r2SCAN+rVV10 gives Rb2LiTiSb2 (space group Ibam) an average atomic basin volume of rubidium from Bader analysis of 31.4 Å^3, an average atomic basin volume of lithium from Bader analysis of 4.3 Å^3, an average atomic basin volume of titanium from Bader analysis of 14.7 Å^3 and an average atomic basin volume of antimony from Bader analysis of 55.8 Å^3.

DFT-r2SCAN gives Cd3Se5TeZn3 (space group P3m1, No. 156) a strong-absorption edge at α = 10 × 10⁴ cm⁻¹ of 2.990 eV, a spectral reflectance at 589 nm of 22.38 %, a refractive index at 589 nm of 2.776, an optical constant k at λ = 589 nm of 0.218, a refractive index at 193 nm of 2.207 and an optical constant k at λ = 193 nm of 1.773.

DFT-r2SCAN predicts that Y2Pt8B (space group Amm2) has an average atomic basin volume of yttrium from Bader analysis of 14.3 Å^3, an average atomic basin volume of platinum from Bader analysis of 19.2 Å^3 and an average atomic basin volume of boron from Bader analysis of 6.7 Å^3.

DFT-r2SCAN gives CaIrP (space group I41md, No. 109) a worst-axis resistivity scaling figure of merit ρ0 × λ of 41.5 ×10⁻¹⁶ Ω m².

DFT-r2SCAN predicts that LSO (Lu2O5Si) has a first-neighbor distance r(Si–O) of 1.62 Å and a first-neighbor distance r(Lu–O) of 2.15 Å.

DFT-r2SCAN predicts that C3Mn2Y2 (space group C2/m, No. 12) has an average interband dielectric loss factor ε″ over the 800–2500 nm band of 25.

r2SCAN+rVV10 gives NiS5Ta (space group Cmcm, No. 63) an average net Bader charge per Ni atom of 0.71 e, an average net Bader charge per Ta atom of 2.11 e and an average net Bader charge per S atom of -0.56 e.

DFT-r2SCAN predicts that Cu2S4SiSr (space group I-42m, No. 121) has a formation energy relative to the convex hull of 31 meV atom⁻¹, a cohesive energy of 4.29 eV per atom and a D_calc of 3.90 g/cc. In experiments on Cu2S4SiSr (trigonal), the density is 3.825 g/cm³ (from X-ray cell).